First-principles data

| Compound | Symmetry | Method | Result |
|---|---|---|---|
| SbAs2P | #6 | r2SCAN+rVV10 | mean on site force constant (Sb) 125 N/m; mean on site force constant (As) 120 N/m; mean on site force constant (P) 134 N/m |
| Ag2CaGe2 | #139 | r²SCAN | mean on site force constant (Ca) 47 N/m; mean on site force constant (Ag) 66 N/m; mean on site force constant (Ge) 117 N/m |
| ZnAg2SiO4 | #7 | r²SCAN | mean on site force constant (Ag) 51 N/m; mean on site force constant (Zn) 179 N/m; mean on site force constant (Si) 674 N/m; mean on site force constant (O) 269 N/m |
| γ′-V2O5 | Pnma | r²SCAN | mean on site force constant (V) 652 N/m; mean on site force constant (O) 254 N/m |
| Ga2Cs4Se5 | #2 | r2SCAN+rVV10 | mean on site force constant (Cs) 28 N/m; mean on site force constant (Ga) 157 N/m; mean on site force constant (Se) 91 N/m |
| FeNaO2 | #33 | r2SCAN+U | mean on site force constant (Na) 62 N/m; mean on site force constant (Fe) 347 N/m; mean on site force constant (O) 202 N/m |
| Al3Ga2O8 | #12 | r²SCAN | mean on site force constant (Ga) 300 N/m; mean on site force constant (Al) 270 N/m; mean on site force constant (O) 263 N/m |
| AlWB | #63 | r²SCAN | mean on site force constant (W) 332 N/m; mean on site force constant (Al) 183 N/m; mean on site force constant (B) 219 N/m |
| Ag2WS4 | P-42m | r2SCAN+rVV10 | mean on site force constant (Ag) 72 N/m; mean on site force constant (W) 487 N/m; mean on site force constant (S) 161 N/m |
| MoWTeSe3 | #187 | r2SCAN+rVV10 | mean on site force constant (W) 348 N/m; mean on site force constant (Mo) 316 N/m; mean on site force constant (Te) 182 N/m; mean on site force constant (Se) 192 N/m |
| Ir2HfBa3O9 | #194 | r²SCAN | mean on site force constant (Ba) 92 N/m; mean on site force constant (Hf) 332 N/m; mean on site force constant (Ir) 651 N/m; mean on site force constant (O) 190 N/m |
| BiO4N | #54 | r2SCAN+rVV10 | mean on site force constant (Bi) 168 N/m; mean on site force constant (N) 897 N/m; mean on site force constant (O) 309 N/m |
| HgS2O7 | P21/c | r²SCAN | mean on site force constant (Hg) 114 N/m; mean on site force constant (S) 1191 N/m; mean on site force constant (O) 369 N/m |
| GaInCuAgTe4 | #82 | r2SCAN+rVV10 | mean on site force constant (Ag) 56 N/m; mean on site force constant (Cu) 66 N/m; mean on site force constant (In) 112 N/m; mean on site force constant (Ga) 124 N/m; mean on site force constant (Te) 121 N/m |
| V2S3O12 | #15 | r2SCAN+U | mean on site force constant (V) 302 N/m; mean on site force constant (S) 1213 N/m; mean on site force constant (O) 378 N/m |
| Ge3O4 | #55 | r²SCAN | mean on site force constant (Ge) 251 N/m; mean on site force constant (O) 206 N/m |
| NaI·2H2O | #2 | r2SCAN+rVV10 | mean on site force constant (Na) 51 N/m; mean on site force constant (O) 554 N/m; mean on site force constant (H) 270 N/m; mean on site force constant (I) 34 N/m |
| Ti2Ru3As2 | R3m | r²SCAN | mean on site force constant (Ti) 179 N/m; mean on site force constant (Ru) 225 N/m; mean on site force constant (As) 163 N/m |
| NiAgSrF6 | #14 | r2SCAN+U | mean on site force constant (Ag) 161 N/m; mean on site force constant (Sr) 127 N/m; mean on site force constant (Ni) 248 N/m; mean on site force constant (F) 93 N/m |
| MnKBr3 | #62 | r2SCAN+U+rVV10 | mean on site force constant (K) 27 N/m; mean on site force constant (Mn) 74 N/m; mean on site force constant (Br) 55 N/m |
| VS | #194 | r²SCAN | mean on site force constant (V) 136 N/m; mean on site force constant (S) 162 N/m |
| GeO2 | #119 | r²SCAN | mean on site force constant (Ge) 614 N/m; mean on site force constant (O) 315 N/m |
| VMgLa2O6 | #14 | r2SCAN+U | mean on site force constant (La) 176 N/m; mean on site force constant (Mg) 194 N/m; mean on site force constant (V) 369 N/m; mean on site force constant (O) 172 N/m |
| A15 Ti3Ir | Pm-3n | r²SCAN | mean on site force constant (Ti) 113 N/m; mean on site force constant (Ir) 156 N/m |
| beta-SrCN2 | - | r²SCAN | mean on site force constant (Sr) 107 N/m; mean on site force constant (C) 854 N/m; mean on site force constant (N) 477 N/m |
| LiMnFeF6 | P321 | r2SCAN+U | mean on site force constant (Li) 42 N/m; mean on site force constant (Mn) 162 N/m; mean on site force constant (Fe) 345 N/m; mean on site force constant (F) 112 N/m |
| Mg2HgS3 | Fdd2 | r²SCAN | mean on site force constant (Mg) 111 N/m; mean on site force constant (Hg) 70 N/m; mean on site force constant (S) 123 N/m |
| CaFe2O4-type La2BaO4 | - | r²SCAN | mean on site force constant (Ba) 92 N/m; mean on site force constant (La) 192 N/m; mean on site force constant (O) 95 N/m |
| NZP-type CaHf4P6O24 | - | r²SCAN | mean on site force constant (Ca) 85 N/m; mean on site force constant (Hf) 429 N/m; mean on site force constant (P) 1033 N/m; mean on site force constant (O) 361 N/m |
| MoSi2-type PdTi2 | - | r²SCAN | mean on site force constant (Ti) 155 N/m; mean on site force constant (Pd) 77 N/m |
| groutite (MnO2H) | - | r2SCAN+U | mean on site force constant (Mn) 330 N/m; mean on site force constant (O) 282 N/m; mean on site force constant (H) 201 N/m |
| rock-salt InN | #225 | r²SCAN | mean on site force constant (In) 187 N/m; mean on site force constant (N) 144 N/m |